We ran r²SCAN+rVV10 on C₁₄H₂₀BN (space group P2₁/m, no. 11) and found that its energy above hull is 148 meV/atom, its cohesive energy is 4.71 eV/atom and its density is 1.27 g/cm³.
When SrRu₃Sn₆ (space group Cmcm, no. 63) is calculated with r2SCAN, the states at the Fermi level per eV per atom of its element (Sr 4d) is 0.20, the states at the Fermi level per eV per atom of its element (Ru 4d) is 0.81, the states at the Fermi level per eV per atom of its element (Sn 5s) is 0.032 and the states at the Fermi level per eV per atom of its element (Sn 5p) is 0.21.
When NbRh6Sn (space group P4/mmm) is calculated with r2SCAN, the nearest neighbours (Nb–Rh) is 2.71 Å, the nearest neighbours (Rh–Rh) is 2.71 Å and the nearest neighbours (Rh–Sn) is 2.76 Å.
When CrTeS₄ (space group P2/m, no. 10) is calculated with r²SCAN+rVV10, the computed band gap is 0.00 eV.
When Na₃CaIn₃Cl₈ (space group R3̄m, no. 166) is calculated with r²SCAN+rVV10, the hole mass (in the ab plane) is 4.2 m_e and the hole mass (along c) is 0.60 m_e.
We ran r2SCAN on La₄Ga₆O₁₅ (space group Cm, no. 8) and found that its electronic permittivity is 3.87, its lowest optical vibration at Γ is 37 cm⁻¹, its highest vibration at Γ, with the longitudinal shift is 769 cm⁻¹ and its mean frequency of the polar vibrations is 118 cm⁻¹.
When RbCaNpCl₆ (space group P3̄1c, no. 163) is calculated with HSE06, the computed band gap is 3.82 eV.
We ran HSE06+SOC on electrons in antiperovskite Ca3SnO (space group Pm-3m) and found that its Seebeck coefficient at 600 K (doping 1e+18 per cm³) is -160 μV/K, its Seebeck coefficient at 600 K (doping 1e+19 per cm³) is -226 μV/K and its Seebeck coefficient at 600 K (doping 1e+20 per cm³) is -94 μV/K.
When Y(OH)₂Br (space group P2₁/m, no. 11) is calculated with r²SCAN+rVV10, the electrons per atom (filled shells, Y 4d) is 1.2, the band centre from the valence band top (filled shells, Y 4d) is -3.39 eV, the electrons per atom (filled shells, O 2p) is 5.0, the band centre from the valence band top (filled shells, O 2p) is -3.60 eV, the electrons per atom (filled shells, H 1s) is 0.3 and the band centre from the valence band top (filled shells, H 1s) is -6.26 eV.
We ran r2SCAN on Nb₈PdGe₂Sb₄ (space group I4̄2m, no. 121) and found that its bulk modulus is 160 GPa.
When FeIr₄CuGa₂ (space group P4/mmm, no. 123) is calculated with r2SCAN, the states at Fermi level with spin-orbit coupling is 0.42 per eV per atom.
We ran HSE06 on Li₂FeO₃ (space group C2, no. 5) and found that its computed band gap is 2.15 eV.
We ran PBEsol+DMFT on HfVMo2N4 (space group P3m1) and found that its largest lasting moment of a d shell in the paramagnet is 0.518 μB, its largest instantaneous moment of a d shell is 1.798 μB and its mass enhancement of the quasiparticles is 1.461.
We ran r²SCAN+rVV10 with HSE06 band edges on a tetragonal TiGa₃(112) contact on ferroelectric orthorhombic ZrO₂(100) (remark: this method failed a lab check: a barrier's change between two metals on one substrate) and found that its electron barrier is 1.16 eV and its hole barrier is 4.34 eV.
When KN₃H (space group P1, no. 1) is calculated with HSE06, the computed least direct gap is 4.48 eV.
We ran HSE06 on Pu₂Pt₂In (space group P4/mbm, no. 127) (remark: not the ground state) and found that its density of states within about 0.2 eV of the Fermi level is 0.498 states/eV per atom, its spin polarisation near the Fermi level is 6.06 % and its largest spin moment on one atom is 4.777 μB.